Task: estimate the PBEsol+DMFT result for CoAgInSb (P2/m).
Answer: electronic specific heat coefficient Cel/T 8.988 mJ/(mol K²)

Task: estimate the PBEsol+DMFT result for ZrNi₂In₅ (I4/mmm).
Answer: electronic specific heat coefficient Cel/T 8.200 mJ/(mol K²)

Q: What does PBEsol+DMFT give for the (11-20) surface of IrCo2Pt (R-3m) (4.0 Å film)?
A: The electronic specific heat coefficient Cel/T is 120.80 mJ/(mol K²).

Q: What does PBEsol+DMFT give for Fe₂CoB₂ (P2/m)?
A: The electronic specific heat coefficient Cel/T is 96.85 mJ/(mol K²).

Q: What does PBEsol+DMFT give for Mn2C (I4/mcm)?
A: The electronic specific heat coefficient Cel/T is 25.584 mJ/(mol K²).

Task: estimate the PBEsol+DMFT result for ZrTiCo₂ (P4/mmm) (P4/mmm-ordered, unlike-pair fraction 67%).
Answer: electronic specific heat coefficient Cel/T 20.896 mJ/(mol K²)

Task: estimate the PBEsol+DMFT result for TaTiRu₂ (P4/mmm).
Answer: electronic specific heat coefficient Cel/T 8.752 mJ/(mol K²)

Task: estimate the PBEsol+DMFT result for TiTa2C2 (Immm).
Answer: electronic specific heat coefficient Cel/T 5.315 mJ/(mol K²)

Task: estimate the PBEsol+DMFT result for TiRh₂Li (P4/mmm).
Answer: electronic specific heat coefficient Cel/T 4.380 mJ/(mol K²)

Task: estimate the PBEsol+DMFT result for Hf₂NbSe₂Te₄ (P3m1) ([112̄0] axis strained uniaxially by +0.5%).
Answer: electronic specific heat coefficient Cel/T 11.034 mJ/(mol K²)

Q: What does PBEsol+DMFT give for Mo₃VS₂Se₆ (Pm) (biaxial ε∥ = +1.2%, (001) plane)?
A: The electronic specific heat coefficient Cel/T is 10.45 mJ/(mol K²).

Q: What does PBEsol+DMFT give for Hf₅CrCo₄ (P4/mmm)?
A: The electronic specific heat coefficient Cel/T is 65.46 mJ/(mol K²).

Q: What does PBEsol+DMFT give for nickel monotelluride (NiTe) (I4/m)?
A: The electronic specific heat coefficient Cel/T is 4.178 mJ/(mol K²).

Task: estimate the PBEsol+DMFT result for α-TiAu.
Answer: electronic specific heat coefficient Cel/T 2.924 mJ/(mol K²)

Task: estimate the PBEsol+DMFT result for Nb₄W₅ (I4/mmm).
Answer: electronic specific heat coefficient Cel/T 12.258 mJ/(mol K²)

Q: What does PBEsol+DMFT give for Y2V2O7 (C2/m)?
A: The electronic specific heat coefficient Cel/T is 173.9 mJ/(mol K²).